Computed values

MgCdBe2Se4 (magnesium cadmium beryllium selenide) [I-42m] by Boltzmann equation in r²SCAN+rVV10 → share of the lattice thermal conductivity that is tunnelling between modes at 300 K by the Boltzmann equation in r2SCAN 0.88 %, ratio of the lattice thermal conductivity in r2SCAN with dispersion forces at 300 K in the best direction to that in the worst 1.38, lattice thermal conductivity in r2SCAN with dispersion forces at 300 K in the worst direction 7.30 W/(m K), mean width of the phonons, as a share of their frequency, in r2SCAN with dispersion forces at 300 K 1.0 %, mean lattice thermal conductivity at 300 K by the Boltzmann equation in r2SCAN 9.16 W/(m K)
Sc2TeSe2 [Immm] by Boltzmann equation in r²SCAN+rVV10 → share of the lattice thermal conductivity that is tunnelling between modes at 300 K by the Boltzmann equation in r2SCAN 2.24 %, ratio of the best direction's lattice thermal conductivity to the worst's at 300 K by the Boltzmann equation in r2SCAN 1.73, lattice thermal conductivity in its worst direction at 300 K by the Boltzmann equation in r2SCAN 4.40 W/(m K), mean width of the phonons, as a share of their frequency, at 300 K by the Boltzmann equation in r2SCAN 1.84 %, mean lattice thermal conductivity at 300 K by the Boltzmann equation in r2SCAN 6.47 W/(m K)
BiInS (bismuth indium sulfide) [C2/m] by Boltzmann equation in r²SCAN+rVV10 → share of the lattice thermal conductivity that is tunnelling between modes at 300 K by the Boltzmann equation in r2SCAN 1.39 %, ratio of the best direction's lattice thermal conductivity to the worst's at 300 K by the Boltzmann equation in r2SCAN 6.25, lattice thermal conductivity in r2SCAN with dispersion forces at 300 K in the worst direction 0.99 W/(m K), mean width of the phonons, as a share of their frequency, in r2SCAN with dispersion forces at 300 K 1.5 %, mean lattice thermal conductivity at 300 K by the Boltzmann equation in r2SCAN 3.06 W/(m K)